Formula & Symmetry & System & Functional & Remark & Result & experiment \\
\hline
Nb5Cu & Cmmm, No. 65 & constrained to the V5Cu lattice & hybrid DFT (HSE06) & - & lowest optical phonon at the zone centre (negative if imaginary) 127.3 cm⁻¹ & - \\
TaFeAuAl & F-43m, No. 216 & - & DFT (LDA) & not the ground state & lowest optical phonon at the zone centre (negative if imaginary) 107.1 cm⁻¹ & - \\
Sr3AsFBr2 & P4/mmm, No. 123 & - & DFT (PBEsol) & - & lowest optical phonon at the zone centre (negative if imaginary) -159.7 cm⁻¹; mean electronic relative permittivity 4.565; long-wavelength refractive index (mean over directions) 2.137 & - \\
NaFeO3 & R-3c, No. 167 & constrained to the NaRuO3 lattice & DFT (PBEsol) & - & lowest optical phonon at the zone centre (negative if imaginary) -377.9 cm⁻¹ & - \\
vanadium diantimonide (VSb2) & I4/mcm, No. 140 & (110) in-plane biaxial strain of -2% & HISS & - & lowest optical phonon at the zone centre (negative if imaginary) 127.8 cm⁻¹ & - \\
SnPtO4 & I41md, No. 109 & - & DFT (PBEsol) & - & lowest optical phonon at the zone centre (negative if imaginary) -51.16 cm⁻¹ & - \\
MgPb2SnSe4 & C2/m, No. 12 & under 3 GPa pressure & PET-OMat-S (machine-learned potential) & - & lowest optical phonon at the zone centre (negative if imaginary) 48.48 cm⁻¹ & - \\
L12 VPt3 & - & +1.5% axial strain in the [001] direction & HISS & - & lowest optical phonon at the zone centre (negative if imaginary) 120.0 cm⁻¹ & - \\
TiSnS4 & I-4 & - & DFT (PBEsol) & - & lowest optical phonon at the zone centre (negative if imaginary) 71.68 cm⁻¹ & - \\
TaMn4Ru & F-43m, No. 216 & (111) in-plane biaxial strain of +1% & DFT (PBEsol) & - & lowest optical phonon at the zone centre (negative if imaginary) 102.9 cm⁻¹ & - \\
Al3P2As & P-4m2, No. 115 & under 4 GPa pressure & DFT (r2SCAN) & - & lowest optical phonon at the zone centre (negative if imaginary) 81.09 cm⁻¹; mean lattice thermal conductivity at 300 K 49.13 W/(m K); lattice thermal conductivity across the c axis at 300 K 57.56 W/(m K); lattice thermal conductivity along the c axis at 300 K 32.28 W/(m K); mean lattice thermal conductivity at 300 K with a single isotope of each element 49.13 W/(m K) & - \\
Na2FeC5N6H4O3 & Pnnm, No. 58 & (001) in-plane biaxial strain of -1% & DFT (PBEsol) & - & lowest optical phonon at the zone centre (negative if imaginary) -34.26 cm⁻¹; mean electronic relative permittivity 2.562; long-wavelength refractive index (mean over directions) 1.601 & unstrained Na2FeC5N6H4O3 (orthorhombic, Pnnm): refractive index = 1.56 (at 589 nm, least principal value) \\
Ag3SbO4 & P-43n, No. 218 & - & DFT (PBEsol) & - & lowest optical phonon at the zone centre (negative if imaginary) -32.13 cm⁻¹ & - \\
ordered Sr2Cd0.5Hg0.5As2 & Cm, No. 8 & (001) in-plane biaxial strain of -1% & PET-OMat-S (machine-learned potential) & - & lowest optical phonon at the zone centre (negative if imaginary) 45.98 cm⁻¹ & - \\
Sr2CdO3 & Immm, No. 71 & - & DFT (r2SCAN) & - & lowest optical phonon at the zone centre (negative if imaginary) 65.08 cm⁻¹; mean electronic relative permittivity 4.135; long-wavelength refractive index (mean over directions) 2.034 & - \\
TiRuRhIn & F-43m, No. 216 & - & DFT (PBEsol) & - & lowest optical phonon at the zone centre (negative if imaginary) 203.9 cm⁻¹ & - \\